At the r2SCAN+SOC level, SnNa8P4 [Fd-3m] shows a valence spin splitting of 0.00 meV, a valence spin splitting coefficient α of 0.00 eV Å, a conduction spin splitting of 0.00 meV and a conduction spin splitting coefficient α of 0.00 eV Å.
At the r2SCAN+U level, Cr4Bi3YO12 [Pm] shows a distance to the next valence band of its spin of 0.17 eV.
At the r2SCAN level, Zn2Ag7Mg2 [Imm2] shows a states at the Fermi level per eV per atom of its element (Ag 4d) of 0.031 and a states at the Fermi level per eV per atom of its element (Zn 3d) of 0.004.
At the r2SCAN+SOC level, Hf2Zr5NbN8 [P2/m] shows a density of states within about 0.4 eV of the Fermi level of 0.311 states/eV per atom.
At the HSE06, on the structure from r2SCAN+U, of the electrons alone, at long wavelengths level, orthorhombic CrVO4 [Cmcm] shows a birefringence of 0.071 and a refractive index of 2.148.
At the r2SCAN+rVV10 level, EuKSiS4 [P21] shows a net moment of 0.9 μB/atom.
At the r2SCAN+U level, WInBa2O6 [I4/mmm] shows a largest spin moment within a sphere of 0.42 μB.
According to r2SCAN+rVV10, TiSi (210) grown on SnO2 (100) has a shortest distance across of 1.69 Å and an interface dipole of -1.58 eV.
At the r2SCAN level, Sc4CCl6 [Pbam] shows a resistivity times mean free path along worst axis of 180 ×10⁻¹⁶ Ω m².
At the r2SCAN+U level, VZnO3 [Pnma] shows an isochoric specific heat at 298 K of 0.587 J/(g K).
At the r2SCAN level, rhombohedral barium carbodiimide (11-20) (outermost layer 2 N, subsurface Ba2C2) shows a filled surface states above valence top of 0.15 eV and a tensile surface stress averaged over directions of 0.3 N/m.
At the r2SCAN+U level, a neutral O vacancy in Y2CoMnO6 [P21/c] (site 4e at 0.15 0.19 0.45, O-rich) shows a change of net moment of 2 μB.
According to r2SCAN, Pd7ScBa2P3 [I-4m2] has a unscreened plasma energy of free electrons of 3.29 eV, a least unscreened plasma energy over polarisations of 1.50 eV, a lowest plasmon of 12.14 eV, a sunlight absorbed by an opaque piece of 48 %, a daylight through a 10 nm film of 34 % and a width of hyperbolic range of 0.00 eV.
According to r2SCAN, Ni3Y7 [P63mc] has a resistivity times mean free path along worst axis of 40.0 ×10⁻¹⁶ Ω m² and a spin polarisation of current of 8 %.
According to r2SCAN, PtCrB [Cmcm] has a mean Bader charge (Cr) of 1.09 e, a mean Bader charge (Pt) of -0.61 e and a mean Bader charge (B) of -0.48 e.
According to PBEsol, Cu4SiGeS6 [Cm] (cell parameters taken from Cu4SiGeSe6) has a lowest optical phonon at the zone centre (negative if imaginary) of 22.17 cm⁻¹.